Computed values

Task: estimate the r2SCAN meta-GGA result for monoclinic C4HfW2Zr [P2/m].
Answer: elastic Debye temperature 610.4 K